SevenNet-l3i5 (machine-learned potential) predicts that Fe3Co2Ni (P-3m1) has a unit-cell volume of 65.96 Å³ and a number of atoms in the cell of 6.
PET-OMAD-S (machine-learned potential) predicts that Al5P2AsSb2 (Imm2) has a volume of the unit cell of 480.9 Å³, a number of formula units Z of 2 and a volume per atom of 24.05 Å³.